Crystal; Space group; Method; Result
orthorhombic Zn4MgO5; Immm; SevenNet-l3i5 (machine-learned potential); "unit-cell volume 201.9 Å³; number of formula units Z 2"
hexagonal CoCuS2; P63/mmc; WC; "volume of the unit cell 124.3 Å³; number of atoms in the cell 8"
orthorhombic ZrSeS; Imma; r2SCAN+rVV10; "unit cell volume 593.0 Å³; number of atoms in the cell 24"
sulvanite Cu3NbTe4; P-43m; DFT-PBEsol; "unit cell volume 200.9 Å³; number of atoms in the cell 8; volume per atom 25.11 Å³"
rutile SnO2; P42/mnm; PBEsol+U; "unit cell volume 72.84 Å³; number of atoms in the cell 6"
rhombohedral ZnSiS3; R-3; HSE06+D3; "cell volume V (hexagonal axes) 533.7 Å³; number of formula units Z 6"
trigonal AlBe2AgO4; P-3m1; DFT-HSE06; unit-cell volume (Z = 1) 70.72 Å³
trigonal Nb3K2RbO9; P3m1; vdW-DF2; volume of the unit cell (15 atoms) 214.4 Å³
triclinic Fe7InP8O32; P1; r2SCAN+U; "volume of the conventional unit cell 757.9 Å³; number of formula units Z 1"
cubic RhCo2Fe; Fm-3m; DFT-r2SCAN; "unit cell volume (Z = 4) 195.7 Å³; volume per atom 12.23 Å³"
Zr3Ru4In; Im-3m; DFT-r2SCAN; "unit cell volume 270.9 Å³; number of formula units Z 2"
monoclinic HfBaAsPO8; Cm; DFT-r2SCAN; unit cell volume (Z = 2) 367.1 Å³
rhombohedral SnSiGe2; R3m; DFT-PBE; "volume of the conventional unit cell (hexagonal axes) 310.0 Å³; number of formula units Z 3"
LiSiBO4; I-4; r2SCANh; "conventional cell volume 130.9 Å³; number of formula units Z 2"
monoclinic Cu4Na2K2TeSe3; Cm; r2SCAN+D3(BJ); "cell volume 532.9 Å³; number of formula units Z 2; volume per atom 22.20 Å³"
hexagonal GaMg2; P63/mmc; r2SCAN+rVV10; "unit cell volume 121.5 Å³; number of formula units Z 2"